Calculated properties

We ran r2SCAN on the Ni_{i} defect in HgCd2O3 (No. 166) (remark: may include the filling of a band) and found that its binding energy for single-Ni insertion is -1.39 eV.